* In$_2$SeS (R3m): MACE-MPA-0+D3(BJ) (machine-learned potential) unit cell volume (hexagonal axes) 344.6 Å³, number of formula units Z 3
* Mn2Pd5Cu (I4/mmm): r2SCAN unit cell volume 232.1 Å³, number of formula units Z 2
* Al$_4$NP$_2$As (Pmm2): PBEsol unit cell volume 142.7 Å³, number of formula units Z 1
* cubic BaTiO$_3$: PET-OMat-S (machine-learned potential) unit cell volume 65.62 Å³, number of formula units Z 1, volume per atom 13.12 Å³
* Cu$_2$SnO$_2$ (C2/c): r²SCAN+rVV10 volume of the conventional unit cell 269.9 Å³, number of atoms in the cell 20
* CaCuFeF6 (P-31c): PBE+U volume of the unit cell 249.1 Å³, number of atoms in the cell 18, volume per atom 13.84 Å³
* HfTiZr$_2$N (Pmmm): LDA volume of the conventional unit cell (5 atoms) 82.74 Å³
* C$_{10}$H$_8$N$_2$O$_2$ (P2$_1$/c): rVV10 unit-cell volume 425.1 Å³, number of formula units Z 2